Crystal  Space group  System  Functional  Remark  Result
Fm-3m KI(110) on I-42d CuGaSe2(101)  -  -  r2SCAN+rVV10  -  work of separation 0.37 J/m²; shortest interatomic distance across the interface 2.72 Å; potential step due to the interface dipole -1.46 eV
LaRh$_{4}$B  P6/mmm  -  r²SCAN  -  interband contribution to ε$_{2}$ at 0.5 eV 66; interband contribution to ε$_{2}$ at 0.75 eV 49; interband contribution to ε$_{2}$ at 1 eV 38; interband contribution to ε$_{2}$ at 1.25 eV 34; interband contribution to ε$_{2}$ at 1.5 eV 31; interband contribution to ε$_{2}$ at 2 eV 27
sylvanite AgAuTe$_{4}$  -  p-type conduction  r2SCAN+SOC  The undoped crystal's own electrons and holes change the coefficient by 10 μV/K or more up to 10²⁰ per cm³ at 300 K, up to 10²⁰ at 600 K and up to 10²⁰ at 900 K, and the second set's often at heavier doping and lower temperature too. Those values, of which some even have their sign reversed, hang on the overlap, and on giving electrons and holes the same relaxation time. r2SCAN can close a real gap. HSE06 gives these bands a gap of 0.05 eV  peak τ-scaled power factor σS²/τ at 300 K 12 ×10¹⁰ W/(m K² s); peak τ-scaled power factor σS²/τ at 600 K 31 ×10¹⁰ W/(m K² s); peak τ-scaled power factor σS²/τ at 900 K 55 ×10¹⁰ W/(m K² s)
Mo$_{9}$Se$_{11}$  P6$_{3}$/m  -  r²SCAN  -  formation energy -0.57 eV/atom